First-principles data

## AgGaSe2 (space group P42/m)
r2SCAN results
volume of the unit cell: 249.9 Å³
number of atoms in the cell: 8

## Ni2GeS4 (space group Pnma)
r2SCAN+rVV10 results
unit cell volume: 482.4 Å³
number of formula units Z: 4
volume per atom: 17.23 Å³

## CuLi4NF2 (space group Immm)
PET-MAD-S 1.6 (machine-learned potential) results
unit cell volume: 189.7 Å³
number of formula units Z: 2
volume per atom: 11.85 Å³

## orthorhombic RhGe
r2SCAN+rVV10 results
volume of the conventional unit cell: 120.1 Å³
number of atoms in the cell: 8

## SnLa2SrO (space group P4/mmm)
r2SCAN+rVV10 results
volume of the unit cell (5 atoms): 129.4 Å³
volume per atom: 25.88 Å³

## VWN2 (space group C2/c)
PET-OMat-S (machine-learned potential) results
volume of the conventional unit cell (Z = 8): 304.9 Å³

## tetragonal Fe2B (space group I4/mcm)
MS2 results
cell volume (Z = 4): 107.5 Å³

## chalcopyrite SnCdAs2 (space group I-42d)
PBEsol results
conventional cell volume: 447.0 Å³
number of formula units Z: 4

## Pt4Ru2Sc5Zr (space group I4/mmm)
r2SCAN results
unit-cell volume (Z = 2): 417.2 Å³
volume per atom: 17.38 Å³

## VHf15O32 (space group Im-3m)
r2SCAN results
unit cell volume (Z = 2): 1014 Å³

## Ru2CrGa (space group Fm-3m)
r2SCAN results
unit-cell volume: 211.8 Å³
number of atoms in the cell: 16

## WPtAu (space group P4/nmm)
r2SCAN results
volume of the unit cell: 97.14 Å³
number of formula units Z: 2

## ZnSnTe2 (space group P-4m2)
PET-MAD-S 1.6 (machine-learned potential) results
volume of the unit cell (Z = 1): 144.9 Å³

## Cd2SeTe (space group R3m)
PBE+D3(BJ) results
volume of the conventional unit cell (hexagonal axes, 12 atoms): 375.3 Å³

## Bi2Pb2AgPd (space group F222)
r2SCAN results
conventional cell volume: 605.8 Å³
number of atoms in the cell: 24

## NaZn2AlO4 (space group I-42m)
r2SCAN results
unit cell volume: 187.8 Å³
number of atoms in the cell: 16
volume per atom: 11.74 Å³

## Mn2PdPt (space group C2/m)
SevenNet-0 (machine-learned potential) results
remark: not the ground state
cell volume V (8 atoms): 108.2 Å³

## ZrNbSi2Bi2 (space group P4mm)
PBEsol results
unit cell volume (Z = 1): 120.1 Å³

## Si5C4Ge (space group P3m1)
r2SCAN+rVV10 results
cell volume (10 atoms): 126.4 Å³
volume per atom: 12.64 Å³

## wurtzite SiGe
GFN1-xTB (tight binding) results
volume of the unit cell: 92.63 Å³
number of atoms in the cell: 4

## TiCoRuCu (space group F-43m)
MACE-MPA-0 (machine-learned potential) results
unit-cell volume (16 atoms): 208.1 Å³

## CuLi5 (space group Amm2)
r2SCAN results
cell volume V (Z = 2): 201.2 Å³

## Al4PAs3 (space group Amm2)
GFN1-xTB (tight binding) results
volume of the conventional unit cell: 344.6 Å³
number of atoms in the cell: 16
volume per atom: 21.54 Å³

## ZrNa2K2S3Se (space group Cm)
r2SCAN results
cell volume V: 636.8 Å³
number of formula units Z: 2
volume per atom: 35.38 Å³